DFT results

Calculations on monoclinic Mn₂RhSe₄ (space group Cm, #8) (evaluated at temperature T = 300 K) with r2SCAN (remark: metallic, and in good metals electrons carry most of the heat; the lattice part leaves out scattering by electrons, so may be too high) yield a lattice contribution to the thermal conductivity of 1.8 W m⁻¹ K⁻¹, a lattice thermal conductivity without isotope scattering of 1.8 W m⁻¹ K⁻¹, a lattice thermal conductivity at a crystallite size of 100 nm of 1.4 W m⁻¹ K⁻¹, a lattice contribution to the thermal diffusivity of 0.89 mm²/s, a ρc_v of 1.97 MJ/(m³ K) and a C_v-weighted anharmonic phonon linewidth as % of frequency of 2.8.
Calculations on Sc2Co5NiB4 (space group Cmmm) with r2SCAN yield an E_form of -0.5 eV atom⁻¹.
With HSE06, we obtain for tetragonal CdSiN₂ (space group I-42d, #122) ((001)-plane biaxial strain: -1.2%) a theoretical direct gap E_g,dir of 3.735 eV, a harmonic average of the effective mass of holes over crystal directions of 0.970 m_0, a strain energy per atom of 2.494 meV per atom and a mean biaxial stress (tension positive) of -2.792 GPa.
With r2SCAN, we obtain for monoclinic Y₂ZnTiO₆ (space group P2₁/c, #14) an EFG V_zz (Y) of -8.11 ×10²¹ V/m², an asymmetry parameter of the electric field gradient at Y of 0.56, an EFG V_zz (Zn) of 1.06 ×10²¹ V/m², an asymmetry parameter of the electric field gradient at Zn of 0.51, an absolute value of eQV_zz/h at the zinc nucleus of 3.13 MHz and a highest Zn NQR frequency of 0.898 MHz.
With LDA, we obtain for the (10-11) surface of C40 NbSi2 (space group P6222) a work function of 4.8 eV. As measured, NbSi2 (P6222) has a work function of 4.19 eV (298 K).
With r2SCAN, we obtain for orthorhombic Ta₃O₂ (space group Aem2, #39) a Drude plasma frequency of 0.90 eV, a v_F,rms of 3.11 ×10⁵ m/s, a ρλ of 190 ×10⁻¹⁶ Ω m², a lowest free-carrier plasma energy of 0.81 eV, a largest principal plasma frequency of 1.02 eV and a ρλ product along the best axis of 149 ×10⁻¹⁶ Ω m².
Calculations on trigonal K₂CoAgH₆ (space group P-3m1, #164) with HSE06 yield a theoretical lowest direct bandgap of 3.37 eV and a theoretical band gap including spin-orbit coupling of 3.37 eV.
With r2SCAN+rVV10, we obtain for (O2)BiF6 (space group P-1) an energy above the convex hull of 0.0 meV per atom, a cohesive energy of the solid of 2.92 eV atom⁻¹, a mass density of 4.86 g/cm3 and a formation energy E_f calculated with spin–orbit coupling (SOC) of -1.354 eV atom⁻¹.